- olivine cadmium orthogermanate: DFT-PBE cell volume 401.2 Å³, number of formula units Z 4, volume per atom 14.33 Å³
- C20H18Br4Cl2I2N2O2 [P-1]: r²SCAN+rVV10 unit cell volume 651.0 Å³, number of atoms in the cell 50, volume per atom 13.02 Å³
- LaSc2InN4 [I4/mmm]: DFT-PBEsol conventional cell volume (Z = 2) 216.0 Å³
- ordered NaIn0.5Ga0.5S2 [I-4]: optB88-vdW unit cell volume 401.1 Å³, number of atoms in the cell 16
- PbGa2Te4 [Cccm]: PET-OMat-S (machine-learned potential) cell volume (28 atoms) 931.4 Å³
- GaZr2GeTe2 [P-4m2]: DFT (r2SCAN) cell volume 130.8 Å³, number of atoms in the cell 6
- YAu3Sc2O6 [P6_3/mcm]: hybrid DFT (HSE06) unit-cell volume (Z = 2) 351.8 Å³, volume per atom 14.66 Å³
- tin arsenide [P6_3/mmc]: DFT-PBEsol unit cell volume 95.00 Å³, number of formula units Z 2, volume per atom 23.75 Å³
- NaLiZnTe2 [P3m1]: DFT (r2SCAN) cell volume V 131.3 Å³, number of formula units Z 1
- CoAsP [P2_1]: DFT-PBE volume of the conventional unit cell (Z = 4) 173.7 Å³
- V64MoSi31C32 [P-6m2]: DFT (r2SCAN) cell volume V 1435 Å³, number of formula units Z 1, volume per atom 11.21 Å³
- Ag3CuS2 [R-3m]: PET-OMat-S (machine-learned potential) volume of the unit cell (hexagonal axes) 449.0 Å³, number of atoms in the cell 18, volume per atom 24.94 Å³